Q: What does DFT (r2SCAN) give for SrScZn4 in P6/mmm?
A: The unit cell volume (Z = 1) is 124.9 Å³.